Calculated properties

Rb2CaF4 (I4/mmm) was studied in r²SCAN, where its hull distance equals 6 meV atom⁻¹, its E_coh equals 4.49 eV/atom and its density ρ equals 3.48 g/cm^3.